Computed values

Task: estimate the r²SCAN result for the ZnSe (11-20) surface [No. 160] (thickness t = 4.0 Å).
Answer: surface ionisation energy 6.19 eV
In the lab, ZnSe (phase not stated) shows a surface ionisation energy of 6.82 eV (photothreshold).

Task: estimate the optPBE-vdW result for a sheet of Hf4ZrSe10.
Answer: ionisation energy 5.82 eV

Task: estimate the HSE06 result for the ordered Mg<sub>0.5</sub>Cd<sub>0.5</sub>Te (10-14) surface [No. 160] (terminated by a half-occupied layer of MgCd over 2 Te, from the bulk band edges).
Answer: surface ionisation energy 6.31 eV

Q: What does HSE06 give for the (101) surface of CaCu2F8 [I422] (ending in F over F, from the bulk band edges)?
A: The surface ionisation energy is 11.58 eV.

Task: estimate the HSE06 result for the (010) surface of Mg2ZnS3 [Cc] (ending in MgZnS2 over Mg2S2, from the bulk band edges).
Answer: surface ionisation energy 7.07 eV

Task: estimate the HSE06 result for the Cs<sub>3</sub>BiO<sub>3</sub> (110) surface [No. 198] (terminated by O over CsO<sub>2</sub>, from the bulk band edges).
Answer: surface ionisation energy 4.66 eV

Task: estimate the r2SCAN+rVV10 result for the ordered Mg<sub>0.2</sub>Hg<sub>0.8</sub>S (1110) surface [No. 119] (terminated by MgHg<sub>4</sub>S<sub>5</sub> over MgHg<sub>4</sub>S<sub>5</sub>, from the bulk band edges).
Answer: surface ionisation energy 5.86 eV

Q: What does HSE06 give for the (01-12) surface of MgHgO2 [R-3m] (ending in O over MgHg, from the bulk band edges)?
A: The surface ionisation energy is 6.78 eV.

Task: estimate the HSE06 result for the GaAlTeO<sub>6</sub> (101) surface [No. 102] (terminated by O over Ga, O, O and Te, from the bulk band edges).
Answer: surface ionisation energy 8.23 eV

Task: estimate the r2SCAN+D3(BJ) result for a 2D form of InSiS<sub>3</sub> [No. 162] (2L).
Answer: surface ionisation energy 6.51 eV

Q: What does r2SCAN+U give for the CrMoO<sub>4</sub>F (001) surface [No. 129] (terminated by CrO<sub>4</sub>F over 2 Mo, from the bulk band edges)?
A: The surface ionisation energy is 7.09 eV.

Task: estimate the HSE06 result for the (101) surface of C7H6AgF3N4O3S [P21] (ending in H over F (out of CNHF), CNH (out of CNHF) and 2 C, from the bulk band edges).
Answer: surface ionisation energy 6.12 eV